Calculated properties

r²SCAN gives AuGaSn2 in R3m, No. 160 an avg. Bader charge (Au) of -0.84 e, an avg. Bader charge (Ga) of 0.03 e and an avg. Bader charge (Sn) of 0.40 e.
r²SCAN predicts that fergusonite DyNbO4 has an avg. Bader charge (Dy) of 2.27 e, an avg. Bader charge (Nb) of 2.80 e and an avg. Bader charge (O) of -1.27 e.
r²SCAN+rVV10 gives Ca3Cu2Zn2Bi4 in P-3m1, No. 164 an avg. Bader charge (Ca) of 1.41 e, an avg. Bader charge (Cu) of -0.29 e, an avg. Bader charge (Zn) of 0.32 e and an avg. Bader charge (Bi) of -1.08 e.
r²SCAN gives x-Ca2SiO4 in P21/c, No. 14 an avg. Bader charge (Ca) of 1.62 e, an avg. Bader charge (Si) of 3.29 e and an avg. Bader charge (O) of -1.63 e.
r²SCAN gives Pt4Zn5Ga2 in P2/m, No. 10 an avg. Bader charge (Pt) of -0.92 e, an avg. Bader charge (Zn) of 0.49 e and an avg. Bader charge (Ga) of 0.62 e.
r²SCAN gives Gd in R-3m, No. 166 an avg. Bader charge (Gd) of 0.00 e.
r²SCAN+rVV10 gives Ca2Mg(NO3)6·12H2O in R-3, No. 148 an avg. Bader charge (Ca) of 1.65 e, an avg. Bader charge (Mg) of 1.78 e, an avg. Bader charge (N) of 0.89 e, an avg. Bader charge (H) of 0.64 e and an avg. Bader charge (O) of -0.86 e.
r²SCAN gives Bi2Mo3O12 in P21/c an avg. Bader charge (Bi) of 2.12 e, an avg. Bader charge (Mo) of 2.77 e and an avg. Bader charge (O) of -1.05 e.